Crystal & Symmetry & Theory & Remark & Result \\
\hline
NaFeO2 & P41212 & HSE06 & - & volume of the unit cell (Z = 4) 223.5 Å³ \\
MnZr2S4 & C2/m & r²SCAN & - & conventional cell volume (Z = 2) 275.2 Å³ \\
Nb3PdS6 & R-3 & PET-OMAD-S (machine-learned potential) & - & unit-cell volume (hexagonal axes) 527.5 Å³; number of atoms in the cell 30 \\
CsErS2 & R-3m & PBEsol & - & conventional cell volume (hexagonal axes, 12 atoms) 333.4 Å³; volume per atom 27.78 Å³ \\
Tl5Te3 & I4/mcm & r²SCAN+rVV10 & - & unit-cell volume 1021 Å³; number of atoms in the cell 32; volume per atom 31.90 Å³ \\
B2AsP & Pmc21 & GFN1-xTB (tight binding) & - & unit cell volume (8 atoms) 100.2 Å³; volume per atom 12.53 Å³ \\
GeSi2 & P-3m1 & PET-MAD-S 1.6 (machine-learned potential) & - & unit cell volume (6 atoms) 125.9 Å³ \\
SrPtP & P21/c & r²SCAN & - & unit-cell volume (Z = 4) 278.9 Å³; volume per atom 23.24 Å³ \\
Li5TaS5 & C2/m & PBE & - & cell volume V (Z = 2) 403.2 Å³ \\
CaAg2SiS3Se & P1 & PET-OMAD-S (machine-learned potential) & - & unit cell volume (Z = 1) 169.3 Å³ \\
Sr3Ga2Se6 & I4/mmm & vdW-DF & - & cell volume (22 atoms) 663.0 Å³; volume per atom 30.14 Å³ \\
In4Sb3P & Cm & r²SCAN & - & unit cell volume 523.1 Å³; number of formula units Z 2 \\
Ni14SnSb & P4/mmm & r²SCAN & - & cell volume V (Z = 1) 185.4 Å³ \\
Ba4Mn2O7 & Cmce & r²SCAN & - & conventional cell volume (52 atoms) 842.4 Å³; volume per atom 16.20 Å³ \\
Ta5WMo6 & Immm & PET-OMat-S (machine-learned potential) & - & cell volume 400.5 Å³; number of atoms in the cell 24 \\
Pb2Mn2PAs & Pmm2 & MACE-MPA-0 (machine-learned potential) & doubtful: it relaxed to a cell whose proportions differ from the given one's by over 8% & unit cell volume 122.6 Å³; number of formula units Z 1; volume per atom 20.43 Å³ \\